Computed values

Within r2SCAN+U, Ba2CoF6 in P-1 is found to have a hull distance of 2 meV/atom and a density of 5.46 g/cm³.

Within DFT (r2SCAN), V3Pd7 in C2/m is found to have a slope of ln(magnetic moment) vs. ln(volume) of 1.33 and a bulk modulus under hydrostatic loading of 175 GPa.